First-principles data

Compound	Space group	Case	Method	Remark	Result	experimental value
orthorhombic LaZn<sub>4</sub>Ga<sub>2</sub>	Cmmm	-	DFT (r2SCAN)	-	shear modulus 42.9 GPa; E 109 GPa; Poisson's ratio ν 0.27; density 7.12 g/cc; bulk modulus (K) 80.7 GPa; universal anisotropy index A^U 0.59	-
Ca4MgSe5	R-3m	at 600 K	r2SCAN+rVV10	-	lattice thermal conductivity along the a axis within a single 100 nm grain 2.7 W m⁻¹ K⁻¹; intragranular κ<sub>lat</sub> along the b axis (grain size 100 nm) 2.7 W m⁻¹ K⁻¹; lattice thermal conductivity κ<sub>L</sub> of an individual 100 nm crystallite along the c axis 2.8 W m⁻¹ K⁻¹	-
tetragonal BeGeSb<sub>2</sub>	I-42d	-	r2SCAN+rVV10	-	average on-site IFC (Be) 116 N/m; average on-site IFC (Ge) 164 N/m; average on-site IFC (Sb) 156 N/m	-
MgPt3	Pm-3m	-	DFT (r2SCAN)	-	electrical resistivity at 300 K 13.0 μΩ·cm	-
cubic MgHg<sub>3</sub>Te<sub>4</sub>	P-43m	(1 1 0) surface, outermost layer Hg<sub>2</sub>Te<sub>2</sub>, subsurface MgHgTe<sub>2</sub>, from the bulk band edges	r2SCAN+rVV10	-	surface electron affinity 4.99 eV	-
monoclinic PdAgAu	C2/m	-	DFT (r2SCAN)	-	ω<sub>p</sub> 6.08 eV; root-mean-square Fermi velocity 8.72 ×10⁵ m/s; ρ<sub>0</sub> × λ 12.0 ×10⁻¹⁶ Ω m²; plasma frequency along the direction where it is lowest 5.22 eV; Drude plasma energy (maximum over directions) 6.81 eV; resistivity–mean free path product along the best axis 9.11 ×10⁻¹⁶ Ω m²	-
orthorhombic In<sub>3</sub>GaTe<sub>4</sub>	Pmmm	[010] axis strained by -2.4%, remaining dimensions unchanged	PET-OMAD-S (machine-learned potential)	-	E(ε) − E(0) 4.363 meV atom⁻¹; uniaxial tensile stress (negative in compression) -2.222 GPa	-
Ag	C2/m	-	DFT (PBEsol)	-	average surface energy of the equilibrium crystal shape 0.79 J/m2; fraction of the Wulff shape covered by the predominant {hkl} family 37 %; flatness of the Wulff polyhedron 1.45; crystal elongation from the Wulff construction 1.13; sphericity of the Wulff shape 0.88; nanoparticle formation energy (size 5 nm) 0.194 eV per atom	Ag (Fm-3m): mean surface energy 1.14 J/m² (crystal-vapor)
hexagonal Y<sub>3</sub>In	P6<sub>3</sub>/mmc	-	DFT (r2SCAN)	-	reflectance at 450 nm 42 %; reflectance at 550 nm 48 %; reflectance at 633 nm 52 %; reflectance at 650 nm 52 %	-
monoclinic Ba<sub>2</sub>Ti<sub>4</sub>O<sub>9</sub>F<sub>2</sub>	C2/m	Cl-on-O substitution, 2a position with (x, y, z) = (0, 0, 0)	r2SCAN with HSE06 band edges	further charges may be stable	E<sub>ZPL</sub> (hole capture, initial charge 0) 3.62 eV; relaxation energy for hole capture in charge state 0 0.83 eV; average vibrational quantum for hole capture by a center of charge 0 75 meV; lower limit of the Huang-Rhys parameter for hole capture at q = 0 11.0; classical hole capture barrier from the configuration coordinate diagram (initial charge 0) 2.35 eV; PL peak position for radiative hole capture by the 0 charge state 2.79 eV	-
BP0.892As0.108	F-43m	random alloy	hybrid DFT (HSE06)	-	calculated E<sub>g</sub> 1.94 eV	-
Y3Mg2Ga	P-3m1	-	DFT (r2SCAN)	-	volume-normalized absorption cross section of a small nanosphere in water (400–700 nm) 16 μm²/μm³; volume-normalized absorption cross section of a small nanosphere in water (700–1350 nm) 5.1 μm²/μm³	-
cubic PbHg<sub>3</sub>F<sub>8</sub>	Pm-3m	-	hybrid DFT (HSE06)	-	calculated E<sub>g</sub> 2.94 eV	-
SrPd2ZnGa	I-4m2	-	DFT (r2SCAN)	-	EFG tensor eigenvalue V<sub>zz</sub> for Sr 3.79 ×10²¹ V/m²; EFG asymmetry (Sr) 0.00; magnitude of the Sr quadrupole coupling constant 27.9 MHz; highest NQR transition frequency for Sr 4.65 MHz; EFG tensor eigenvalue V<sub>zz</sub> for Pd -4.36 ×10²¹ V/m²; EFG asymmetry (Pd) 0.55	-
monoclinic MnTiS<sub>4</sub>	P2/m	-	r2SCAN+rVV10	-	E_above_hull 26 meV atom⁻¹; cohesive energy of the solid 4.58 eV per atom; density 3.42 g/cc	-
rhombohedral Ca<sub>4</sub>ZnO<sub>5</sub>	R-3m	-	DFT (r2SCAN)	-	density 3.96 g/cc; ΔE vs. competing phases 52 meV atom⁻¹; cohesive energy of the solid 5.24 eV per atom	-
trigonal TlMgIO<sub>6</sub>	P312	-	DFT (r2SCAN)	-	E_above_hull 0.0 meV atom⁻¹; cohesive energy of the solid 3.52 eV per atom; density 6.87 g/cc; formation energy with SOC -1.045 eV per atom	-
rhombohedral K<sub>2</sub>BiSbTe<sub>4</sub>	R-3m	-	DFT (r2SCAN)	-	formation enthalpy -0.68 eV per atom	-
orthorhombic NiRh<sub>2</sub>Ir	Pmmm	-	DFT (r2SCAN)	-	magnitude of the Ni spin magnetic moment with spin-orbit coupling 0.71 μ_B; magnitude of the Rh spin magnetic moment with spin-orbit coupling 0.21 μ_B	-
monoclinic SrZnSb	C2/m	temp. 300 K	r2SCAN+rVV10	-	lattice thermal conductivity (k<sub>L</sub>) 2.3 W m⁻¹ K⁻¹; isotopically pure lattice thermal conductivity 2.3 W m⁻¹ K⁻¹; phonon thermal conductivity κ<sub>ph</sub> in grains of size 100 nm 1.6 W m⁻¹ K⁻¹; thermal diffusivity due to phonons 1.7 mm²/s; heat capacity at constant volume (C<sub>v</sub>) 1.39 MJ/(m³ K); anharmonic phonon line width in % of frequency (heat-capacity-weighted average) 2.1	-
NiSb(0001) (P6<sub>3</sub>/mmc) deposited on TlErS<sub>2</sub>(0001) (R-3m)	-	-	r2SCAN+rVV10	-	closest atomic contact across the interface 2.29 Å; interface dipole potential 1.89 eV	-
monoclinic C<sub>16</sub>H<sub>6</sub>Cu<sub>2</sub>N<sub>16</sub>	P2<sub>1</sub>/c	-	r2SCAN+rVV10	-	elastic stiffness constant C<sub>44</sub> 9.3 GPa; elastic stiffness constant C<sub>55</sub> 2.2 GPa; elastic stiffness constant C<sub>66</sub> 3.8 GPa; elastic stiffness constant C<sub>15</sub> -2.2 GPa; elastic stiffness constant C<sub>25</sub> 0.8 GPa; elastic stiffness constant C<sub>35</sub> 3.0 GPa	-
monoclinic Be<sub>2</sub>Si<sub>2</sub>AsP<sub>3</sub>	C2	-	DFT (r2SCAN)	-	vibrational frequency with the highest IR intensity 560 cm⁻¹; infrared intensity I<sub>IR</sub> of the strongest IR-active phonon 615 km/mol; combined IR intensity of all vibrational modes 2386 km/mol; highest infrared-active longitudinal optical mode frequency 606 cm⁻¹	-
tetragonal SrRh<sub>4</sub>Si<sub>3</sub>	P4/mmm	-	DFT (r2SCAN)	-	rms displacement of Sr along c at 298 K 0.079 Å; rms vibrational amplitude of strontium in a direction perpendicular to c at 298 K 0.078 Å; rms displacement of Rh along c at 298 K 0.076 Å; rms vibrational amplitude of rhodium in a direction perpendicular to c at 298 K 0.062 Å; rms displacement of Si along c at 298 K 0.089 Å; rms vibrational amplitude of silicon in a direction perpendicular to c at 298 K 0.069 Å	-